Calculations on SrLa2Au3 (space group P4/mmm) with DFT (r2SCAN) yield an energy above hull of 46 meV/atom, a cohesive energy of 4.15 eV/atom, a states at Fermi level of 0.73 per eV per atom, an unenhanced Sommerfeld coefficient of 10.38 mJ/(mol K²), a density of 9.69 g/cm³ and a formation energy with spin-orbit coupling of -0.839 eV/atom. With DFT (r2SCAN), we obtain for La4YAg (space group P4/mmm) an energy above hull of 27 meV/atom, a cohesive energy of 3.87 eV/atom, a states at Fermi level of 0.98 per eV per atom, an unenhanced Sommerfeld coefficient of 13.86 mJ/(mol K²) and a density of 6.07 g/cm³.